compound & space group & theory & result \\
\hline
orthorhombic CsI$_5$Ra$_2$ & #71 & r2SCAN+rVV10 & conventional cell volume 814.2 Å³; number of atoms in the cell 16; volume per atom 50.89 Å³ \\
RuCoPdSi6 & Imm2 & PET-OMat-S (machine-learned potential) & unit cell volume (18 atoms) 260.9 Å³ \\
monoclinic ordered TiSi$_{0.5}$Ge$_{0.5}$ & #10 & N12 & unit-cell volume 58.65 Å³; number of atoms in the cell 4 \\
tetragonal F$_8$OsRb & #129 & DFT-r2SCAN & conventional cell volume (Z = 2) 283.8 Å³ \\
tetragonal AgBa$_2$Si$_2$Y & #115 & r2SCAN+rVV10 & unit cell volume 173.0 Å³; number of atoms in the cell 6 \\
cubic Ag$_3$F$_{12}$Pb$_4$ & #204 & DFT-r2SCAN & unit cell volume (38 atoms) 733.0 Å³; volume per atom 19.29 Å³ \\
Sr4ZnO5 & I4/m & B1WC & volume of the unit cell 306.0 Å³; number of formula units Z 2 \\
hcp Cd & P63/mmc & RPBE & unit cell volume (2 atoms) 48.44 Å³; volume per atom 24.22 Å³ \\
orthorhombic CaNiSn$_2$ & #63 & DFT-r2SCAN & cell volume (Z = 4) 366.9 Å³ \\
FeNi3B2 & Fmm2 & DFT-r2SCAN & cell volume V 209.5 Å³; number of formula units Z 4 \\
orthorhombic O$_4$Rb$_3$Re & #44 & DFT-PBEsol & unit-cell volume (16 atoms) 348.1 Å³; volume per atom 21.76 Å³ \\
orthorhombic InLa$_6$Si$_2$ & #71 & DFT-r2SCAN & unit-cell volume 1134 Å³; number of formula units Z 4 \\